[r2SCAN+rVV10] potassium hexafluoroplatinate in #62: energy relative to the most stable decomposition products = 29 meV atom⁻¹
[HSE (25% exact exchange in Si, 33% in Ge) defect energies with mass action] Si, doped with 10^20 cm⁻³ Ga, grown at 1200 °C (remark: in holes, at the solubility limit): log10 of the maximum achievable doping in cm⁻³ = 20.06
[DFT (PBEsol)] Li2CaPbO4 in #121: volume per atom = 12.3 Å^3/atom
[DFT (LDA)] Ra3AsI3 in #47, compare: mixture: volume in the local-density approximation = 46.58 Å^3/atom, energy of formation ΔEf (DFT-LDA) = -1.474 eV atom⁻¹
[DFT (LDA)] SrCdF4 in #166: formation energy = -3.37 eV atom⁻¹
[DFT (r2SCAN)] CoMn5N4 in #123: mass density = 6.29 g/cm³, energy relative to the most stable decomposition products = 39 meV atom⁻¹, energy of cohesion = 4.49 eV atom⁻¹, D(EF) = 0.29 per eV per atom
[r2SCAN+rVV10] Cs2LuAuI6 in #225: me* = 0.21 mₑ
[PBE+D3(BJ)] Ni2SeTe in #160, two-dimensional (2D) nanosheet, 2L: cleavage energy = 0.81 J/m^2